LDA gives In3Ga2P4Sb (Cm) a volume of the unit cell of 485.9 Å³ and a number of atoms in the cell of 20. PBEsol predicts that trigonal cobalt nitride (Co6N) (P-31m) has a volume of the unit cell of 68.59 Å³ and a number of atoms in the cell of 7. LDA predicts that tetragonal Cs2WCl4I2 (I4/mmm) has a volume of the unit cell of 540.6 Å³, a number of formula units Z of 2 and a volume per atom of 30.04 Å³. GAM gives Heusler TiNi2In a volume of the unit cell of 233.3 Å³ and a number of formula units Z of 4. PBE gives cubic copper tantalum selenide (P-43m) a volume of the unit cell (Z = 1) of 189.4 Å³. BLYP gives cubic Y-Pt compound YPt5 (F-43m) a volume of the unit cell of 452.2 Å³, a number of atoms in the cell of 24 and a volume per atom of 18.84 Å³. PBEsol predicts that K2AuBr5 (C2/m) has a volume of the unit cell (Z = 2) of 530.4 Å³. PET-OMAD-S (machine-learned potential) gives orthorhombic InGa3AsBi3 (Pmm2) a volume of the unit cell (8 atoms) of 245.4 Å³.